crystal & space group & case & functional & remark & result \\
\hline
Y2TeSeF2 & C2/m & +1% biaxial strain in the (010) plane & r2SCAN & - & frequency of the lowest Γ-point optical mode (negative values denote imaginary frequencies) 36.99 cm⁻¹ \\
RhAgCl$_{4}$ & C2/m & - & HSE06 & - & calculated bandgap energy 1.91 eV \\
MnInTiTe3 & P21/m & - & r2SCAN+rVV10 & - & In NQCC (absolute value) 32.5 MHz; highest-frequency In NQR line 5.09 MHz; V$_{zz}$(Ti) 4.13 ×10²¹ V/m²; η$_{Q}$(Ti) 0.26; Ti NQCC (absolute value) 24.7 MHz; highest-frequency Ti NQR line 5.25 MHz \\
InPt$_{3}$Mg$_{2}$La$_{3}$ & Amm2 & - & r2SCAN & - & interband contribution to ε$_{2}$ at 0.5 eV 80; interband contribution to ε$_{2}$ at 0.75 eV 50; interband contribution to ε$_{2}$ at 1 eV 36; interband contribution to ε$_{2}$ at 1.25 eV 23; interband contribution to ε$_{2}$ at 1.5 eV 17; interband contribution to ε$_{2}$ at 2 eV 18 \\
NpPr$_{3}$Rb$_{4}$S$_{8}$ & R-3m & - & r2SCAN+rVV10 shifted to the HSE06 gap & 4f levels left out & calculated blueshift of the absorption onset from the bandgap 0.06 eV; direct contribution to the absorption coefficient at 589 nm 3.0 per μm; theoretical maximum power conversion efficiency of a 0.5 μm thick solar cell from direct absorption 23.6 % \\
V$_{0.25}$Ir$_{0.75}$O$_{2}$ & P4$_{2}$/mnm & chemically disordered alloy & r2SCAN+U & - & average magnitude of the local Ir spin moment (atomic spheres) 0.08 μ_B; average magnitude of the local V spin moment (atomic spheres) 1.00 μ_B \\
InCu$_{2}$Ca & Pmma & - & SevenNet-l3i5 (machine-learned potential) & - & G$_{VRH}$ 18.32 GPa; Young's modulus (Voigt–Reuss–Hill average) 49.83 GPa; Poisson's ratio (Voigt–Reuss–Hill average) 0.360; polycrystalline longitudinal sound velocity 3.746 km s⁻¹; speed of sound (shear waves, polycrystal) 1.754 km s⁻¹; Debye temperature Θ$_{D}$ from the average sound velocity 217.8 K \\
FrY(CO3)2 & C2/c & - & r2SCAN & - & convex hull distance ΔE$_{hull}$ 0.0 meV per atom; theoretical density 4.91 g/cm^3; ΔH$_{f}$ (incl. SOC) -2.271 eV per atom \\